Calculated properties

r²SCAN with spin–orbit coupling predicts that Ba4SrBr10 in I4/m, no. 87 has a SOC-induced valence-band spin splitting of 0.00 meV, a valence-band spin-splitting strength α_v of 0.00 eV Å, a spin-orbit-induced spin splitting in the conduction band of 0.00 meV and a conduction-band spin-splitting constant α of 0.00 eV Å.
r²SCAN with spin–orbit coupling predicts that K4CaZn3F12 in Im-3m, no. 229 has a SOC-induced valence-band spin splitting of 0.00 meV, a valence-band spin-splitting strength α_v of 0.00 eV Å, a spin-orbit-induced spin splitting in the conduction band of 0.00 meV and a conduction-band spin-splitting constant α of 0.00 eV Å.